First-principles data

formula  symmetry  system  method  cubic force at classical thermal amplitudes (% of harmonic)  percentage of the inverse lifetime of heat-carrying phonons due to four-phonon collisions  percentage of lattice thermal conductivity from wave-like tunnelling
Pt2GaCrO8  Cmmm  at 300 K  DFT-r2SCAN  12  5  1
beta-FeLiPO4  -  at T = 300 K  r²SCAN+U  15  8  6